First-principles data

Task: estimate the r2SCAN with HSE06 band edges result for interstitial hydrogen in SrO2H2 (space group #62).
Answer: (+/-) charge transition level above the VBM 3.99 eV and (+/-) charge transition level below the CBM 1.93 eV

Task: estimate the r2SCAN with HSE06 band edges result for S on N's site in Zn2GaO2N (space group Cmc21) (remark: further charges may be stable).
Answer: (+/0) charge transition level above the VBM 2.61 eV and (+/0) charge transition level below the CBM 0.03 eV

Task: estimate the DD-RSH-CAM result for a magnesium antisite on the cadmium site in CdMg4S5 (space group #119).
Answer: (2+/0) charge transition level above the VBM 0.63 eV and (2+/0) charge transition level below the CBM 4.09 eV

Task: estimate the hybrid DFT (HSE06) result for a complex of a tungsten atom occupying a hafnium lattice site and a vacancy on the hafnium sublattice in ZrHfO4 (space group #7) (modeled as an ordered alloy) (remark: the host may rearrange around W_Hf–v_Hf(+1); W_Hf–v_Hf can rearrange into a lower defect; a level of W_Hf–v_Hf may be missing).
Answer: (+/2-) charge transition level above the VBM 1.63 eV and (+/2-) charge transition level below the CBM 3.95 eV

Q: What does hybrid DFT (HSE06) give for a selenium antisite on the zinc site in ZnMgSe2 (space group #31)?
A: The (-/2-) charge transition level above the VBM is 2.35 eV and the (-/2-) charge transition level below the CBM is 0.63 eV.

Q: What does hybrid DFT (HSE06) give for interstitial H in amorphous LaAlO3 (mean over sites) (remark: this method failed its lab check; a learned potential made the glass)?
A: The (+/0) charge transition level above the VBM is 4.75 eV, the (+/0) charge transition level below the CBM is 0.51 eV, the (0/-) charge transition level above the VBM is 2.38 eV, the (0/-) charge transition level below the CBM is 2.89 eV, the (+/-) charge transition level above the VBM is 3.57 eV and the (+/-) charge transition level below the CBM is 1.70 eV.

Task: estimate the r2SCAN+rVV10 with HSE06 band edges result for a phosphorus atom occupying a silicon lattice site in SnSiSe3 (space group #14) (remark: further charges may be stable).
Answer: (+/-) charge transition level above the VBM 0.91 eV and (+/-) charge transition level below the CBM 1.30 eV

Q: What does DD-RSH-CAM give for a vacancy on the tellurium sublattice in Cd4Te3S (space group #31) (site at 0 0.16 0.62, multiplicity 2, Wyckoff letter a) (remark: further charges may be stable)?
A: The (2+/0) charge transition level above the VBM is 1.23 eV and the (2+/0) charge transition level below the CBM is 0.82 eV.

Q: What does r2SCAN+rVV10 with HSE06 band edges give for Sn vacancy in BaAg2SnSe4 (space group I222)?
A: The (0/-) charge transition level above the VBM is 0.03 eV, the (0/-) charge transition level below the CBM is 0.83 eV, the (-/2-) charge transition level above the VBM is 0.13 eV and the (-/2-) charge transition level below the CBM is 0.74 eV.

Q: What does hybrid DFT (HSE06) give for a complex of a carbon atom occupying an oxygen lattice site and a nitrogen atom occupying an oxygen lattice site in monoclinic HfO2 (remark: the host may rearrange around C_O–N_O(+5); a level of C_O–N_O may be missing)?
A: The (5+/3+) charge transition level above the VBM is 2.16 eV and the (5+/3+) charge transition level below the CBM is 3.53 eV.

Task: estimate the hybrid DFT (HSE06) result for the hydrogen interstitial in Zn4Se3S (space group #160).
Answer: (+/-) charge transition level above the VBM 1.69 eV and (+/-) charge transition level below the CBM 0.79 eV

Q: What does r2SCAN+rVV10 with HSE06 band edges give for interstitial Te in TeSe2 (space group R-3m) (remark: further charges may be stable)?
A: The (+/0) charge transition level above the VBM is 0.41 eV and the (+/0) charge transition level below the CBM is 0.00 eV.